Within revPBE, InGaAl2O6 (Cm, #8) is found to have a volume of the unit cell of 228.5 Å³, a number of atoms in the cell of 20 and a volume per atom of 11.43 Å³.
Within PET-OMAD-S (machine-learned potential), Ga3NAs2 (I-4m2, #119) is found to have a unit cell volume (12 atoms) of 219.8 Å³.
α-AlF3 (R-3c) was studied in DFT-PBE, where its cell volume (hexagonal axes) equals 280.1 Å³ and its number of atoms in the cell equals 24.
Hf3O (R-3c, #167) was studied in r2SCAN+rVV10, where its volume of the unit cell (hexagonal axes, 24 atoms) equals 407.3 Å³.
cubic perovskite barium tin oxide was studied in DFT-PBE, where its unit cell volume equals 72.97 Å³ and its number of atoms in the cell equals 5.
CsYHgSe3 (Cmcm, #63) was studied in DFT-PBEsol, where its conventional cell volume equals 730.3 Å³ and its number of atoms in the cell equals 24.
Within DFT (LDA), tetragonal Rb2KScF6 is found to have a volume of the unit cell (20 atoms) of 333.3 Å³ and a volume per atom of 16.66 Å³.
Within DFT-r2SCAN, In2MnZnF6 (Fm-3m, #225) is found to have a conventional cell volume (40 atoms) of 581.4 Å³.
Within DFT-HSE06, Li3WO3F3 (R3) is found to have a unit-cell volume (hexagonal axes, 30 atoms) of 311.6 Å³.
K2ScRuO6 (Amm2) was studied in DFT-PBEsol, where its volume of the unit cell (Z = 2) equals 306.0 Å³ and its volume per atom equals 15.30 Å³.
Within HSEsol, TiVCr (Imma, #74) is found to have a cell volume of 161.5 Å³ and a number of atoms in the cell of 12.
Ir2Ni (I4/mmm, #139) was studied in DFT-r2SCAN, where its unit cell volume (Z = 2) equals 78.64 Å³ and its volume per atom equals 13.11 Å³.